Simulation summary

r2SCAN meta-GGA gives LaRhGe$_{3}$ (space group Pm$\bar{3}$n, no. 223) a volume of the unit cell of 771.6 Å³ and a number of formula units Z of 8.
r2SCAN meta-GGA gives CaZnS$_{2}$ (space group P6$_{3}$mc, no. 186) a volume of the unit cell (Z = 2) of 176.1 Å³.
r2SCAN meta-GGA gives TiRhPtGa (space group I-4m2) a volume of the conventional unit cell of 115.7 Å³, a number of atoms in the cell of 8 and a volume per atom of 14.46 Å³.
r2SCAN meta-GGA gives CaMgYTaO6 (space group F-43m) a conventional cell volume (40 atoms) of 478.4 Å³.